## Ba$_2$TaO$_3$N (space group P4/nmm, tetragonal)
DFT-PBE results
formation energy: -2.39 eV per atom

## NbMoSi4 (space group P4/mmm)
r²SCAN+rVV10 results
formation energy: -0.47 eV per atom

## BaSiP$_2$ (space group C2/c, monoclinic)
r²SCAN+rVV10 results
formation energy: -0.84 eV per atom

## LuTi$_3$H$_8$ (space group Pm$\bar{3}$m, cubic)
DFT-PBE results
formation energy: -0.49 eV per atom

## Ba3NPb (space group P4/mmm, no. 123)
DFT-r2SCAN results
formation energy: -0.68 eV per atom

## V$_2$S$_5$ (space group C2/m, monoclinic)
DFT-r2SCAN results
formation energy: -0.67 eV per atom

## Ca3EuH2N2 (space group Pm, no. 6)
DFT-r2SCAN results
formation energy: -0.94 eV per atom

## CaRu$_4$P$_4$ (space group Cmmm, orthorhombic)
r²SCAN+rVV10 results
formation energy: -0.77 eV per atom

## IrO$_2$ (space group P4$_2$/mnm, tetragonal)
DFT-PBEsol results
formation energy: -0.88 eV per atom
experiment: formation enthalpy -240.2 kJ/mol

## MgIr$_4$Al$_3$ (space group Im$\bar{3}$m, cubic)
DFT-r2SCAN results
formation energy: -0.94 eV per atom

## half-Heusler MgAgAs
DFT-HSE06 results
formation energy: -0.41 eV per atom

## PaRuGa$_2$ (space group Cmcm, orthorhombic)
DFT-r2SCAN results
formation energy: -0.57 eV per atom

## Li$_3$NbSe$_4$ (space group Pmn2$_1$, orthorhombic)
r²SCAN+rVV10 results
formation energy: -1.13 eV per atom

## RuOs$_3$Al$_4$ (space group Im$\bar{3}$m, cubic)
LAK results
formation energy: -0.56 eV per atom

## FeB$_3$O$_6$ (space group P6$_3$/mmc, hexagonal)
r²SCAN+U results
formation energy: -2.33 eV per atom

## Ca$_3$N (space group P$\bar{3}$m1, trigonal)
BEEF-vdW results
formation energy: -0.54 eV per atom